{"compound": "SnSSe", "space_group": "#109", "method": "PET-MAD-S 1.6 (machine-learned potential)", "conventional cell volume (Z = 8) [Å³]": 606.0, "volume per atom [Å³]": 25.25}
{"compound": "Li3Ca2PN4", "space_group": "#164", "method": "r²SCAN", "conventional cell volume (20 atoms) [Å³]": 217.4, "volume per atom [Å³]": 10.87}
{"compound": "cubic ZrO2", "space_group": "Fm-3m", "method": "GGA-PBEsol", "conventional cell volume (Z = 4) [Å³]": 130.1}
{"compound": "RhPt2Pd", "space_group": "#123", "method": "PET-OMat-S (machine-learned potential)", "conventional cell volume [Å³]": 60.42, "number of atoms in the cell": 4}
{"compound": "Cd2AsI", "space_group": "#166", "method": "PET-OMat-S (machine-learned potential)", "conventional cell volume (hexagonal axes, Z = 3) [Å³]": 335.9}
{"compound": "WCr3O8", "space_group": "#6", "method": "GGA-PBE", "conventional cell volume (Z = 1) [Å³]": 135.3}
{"compound": "NiPd3Au3Al", "space_group": "#40", "method": "GGA-PBEsol", "conventional cell volume (Z = 4) [Å³]": 473.3, "volume per atom [Å³]": 14.79}
{"compound": "CuAu5In2", "space_group": "#25", "method": "r²SCAN", "conventional cell volume (8 atoms) [Å³]": 142.3, "volume per atom [Å³]": 17.79}
{"compound": "KRaHgAs", "space_group": "#216", "method": "r²SCAN+rVV10", "conventional cell volume (16 atoms) [Å³]": 528.5}
{"compound": "PdNb2O6", "space_group": "#15", "method": "r²SCAN", "conventional cell volume [Å³]": 470.2, "number of formula units Z": 4}
{"compound": "ScAgTiS4", "space_group": "#74", "method": "r²SCAN", "conventional cell volume [Å³]": 578.0, "number of formula units Z": 4, "volume per atom [Å³]": 20.64}
{"compound": "Rb4CuAsBr3", "space_group": "#187", "method": "RPBE", "conventional cell volume (9 atoms) [Å³]": 417.0}
{"compound": "Ag2TiS3", "space_group": "#9", "method": "GGA-PBEsol", "conventional cell volume [Å³]": 518.8, "number of atoms in the cell": 24}
{"compound": "Zn4Pd2GaAl", "space_group": "#187", "method": "r²SCAN", "conventional cell volume [Å³]": 122.9, "number of atoms in the cell": 8}
{"compound": "ordered Al0.25Ga0.75P", "space_group": "#215", "method": "PET-MAD-S 1.6 (machine-learned potential)", "conventional cell volume [Å³]": 162.5, "number of atoms in the cell": 8, "volume per atom [Å³]": 20.31}
{"compound": "LaCu2Ga3", "space_group": "#191", "method": "r²SCAN+SOC", "conventional cell volume [Å³]": 103.6, "number of atoms in the cell": 6}
{"compound": "Ge3TeSe8", "space_group": "#166", "method": "r²SCAN+rVV10", "conventional cell volume (hexagonal axes, 36 atoms) [Å³]": 867.8, "volume per atom [Å³]": 24.10}
{"compound": "K2ZnSnO4", "space_group": "#82", "method": "HSE", "conventional cell volume [Å³]": 270.7, "number of formula units Z": 2, "volume per atom [Å³]": 16.92}
{"compound": "PtTe2", "space_group": "#194", "method": "r²SCAN+rVV10", "conventional cell volume (Z = 2) [Å³]": 190.0}
{"compound": "Cs2Li2HfTe4", "space_group": "#21", "method": "r²SCAN+rVV10", "conventional cell volume [Å³]": 667.1, "number of atoms in the cell": 18, "volume per atom [Å³]": 37.06}
{"compound": "SrMgAu2Ga2", "space_group": "#164", "method": "MS0", "conventional cell volume [Å³]": 127.6, "number of atoms in the cell": 6}
{"compound": "CrN2", "space_group": "#194", "method": "r²SCAN", "conventional cell volume [Å³]": 47.19, "number of formula units Z": 2, "volume per atom [Å³]": 7.864}
{"compound": "Mg2BN2Cl", "space_group": "#12", "method": "r²SCAN", "conventional cell volume [Å³]": 196.6, "number of formula units Z": 2, "volume per atom [Å³]": 16.38}
{"compound": "Fe2CoNiB2", "space_group": "#8", "method": "GGA-PBEsol", "conventional cell volume [Å³]": 103.1, "number of formula units Z": 2}